crystal; symmetry; method; result
Al3 N2 P1; I-4m2, no. 119; r2SCAN; cell volume V (Z = 2) 158.1 Å³
GeSi5; P21/m; PBEsol; cell volume V (Z = 2) 246.6 Å³
K1 O6 Ru1 Sn2; P4/mmm, no. 123; PBEsol; "cell volume V 129.8 Å³; number of formula units Z 1"
Na1 P1 Pt1; P2_13, no. 198; r2SCAN; cell volume V (12 atoms) 242.9 Å³
BaSm2O4; Pnma; r2SCAN; "cell volume V 463.7 Å³; number of formula units Z 4"
Ge1 Ir1 Ta1; Pnma, no. 62; PBE; "cell volume V 189.1 Å³; number of formula units Z 4"
GaZr6N4; Cmcm; PBEsol; cell volume V (Z = 4) 615.6 Å³
Al3 In3 P5 Sb1; Cm, no. 8; LDA; "cell volume V 567.9 Å³; number of formula units Z 2"